First-principles data

At the r2SCAN meta-GGA level, the Ta-W-Fe compound TaW2Fe9 in #166 shows an E_form of 0.17 eV/atom.